With PET-OMat-S (machine-learned potential), we obtain for PdIrTi6 (space group I4/mmm, #139) a unit-cell volume of 258.2 Å³ and a number of formula units Z of 2. Calculations on InYOSe (space group Pmm2, #25) with PBE yield a unit cell volume of 114.4 Å³ and a number of atoms in the cell of 4. With SevenNet-0 (machine-learned potential), we obtain for Ag4HfSe2S2 (space group P-421m) a unit cell volume of 461.2 Å³, a number of formula units Z of 2 and a volume per atom of 25.62 Å³. Calculations on Al12NiLu4 (space group Im-3m, #229) with PBE yield a unit cell volume of 614.4 Å³ and a number of atoms in the cell of 34. With PET-OMAD-S (machine-learned potential), we obtain for Al3GaIn4N8 (space group P3m1, #156) a cell volume V of 208.8 Å³, a number of formula units Z of 1 and a volume per atom of 13.05 Å³. With r²SCAN, we obtain for MnK2SiSe4 (space group I-42m, #121) a volume of the unit cell (Z = 2) of 425.1 Å³ and a volume per atom of 26.57 Å³. With HSE06, we obtain for BaSnNb2O8 (space group C2/m) a cell volume of 424.3 Å³ and a number of formula units Z of 2. Calculations on MgCa2AsN (space group P4/mmm, #123) with r²SCAN+SOC yield a cell volume (5 atoms) of 95.76 Å³. With PBEsol, we obtain for HgAu2SiSSe3 (space group Cm, #8) (remark: doubtful: it relaxed to a cell whose proportions differ from the given one's by over 8%) a volume of the unit cell (16 atoms) of 376.1 Å³. Calculations on Sr2AgZn2P3 (space group P63mc) with r²SCAN yield a volume of the conventional unit cell (16 atoms) of 350.9 Å³. With r²SCAN+rVV10, we obtain for Tl3BiTe (space group P21/m) a cell volume V (10 atoms) of 338.9 Å³ and a volume per atom of 33.89 Å³. Calculations on C5H7NO5S (space group P21/c, #14) with r²SCAN+rVV10 yield a unit-cell volume (Z = 4) of 738.7 Å³.